Computed values

compound, symmetry, functional, result
Sc2Te3, R-3c, HISS, calculated E_gap 1.15 eV
BaMg3Ni, Pm-3m, DFT-r2SCAN, N_5d(E_F) of Ba in states/(eV·Ba atom) 1.38; N_3d(E_F) of Ni in states/(eV·Ni atom) 0.28